formula & space group & system & method & result \\
\hline
Ho$_3$ScO$_6$ & #148 & - & r²SCAN & r2SCAN Boltzmann-transport lattice thermal conductivity κ$_l$ along the best-conducting direction at room temperature 12.95 W m-1 K-1 \\
HfRh$_4$Zn$_3$ & #123 & (101)-oriented surface, outermost layer 2 Rh, subsurface HfZn & r²SCAN & work function Φ 4.32 eV \\
AgSbO2 & C2/c & - & DD-r²SCANH & calculated band gap 2.69 eV \\
Zr$_4$O$_2$SbS & #187 & keeping the Zr$_4$C$_2$SbS lattice & HISS & calculated band gap 0.00 eV \\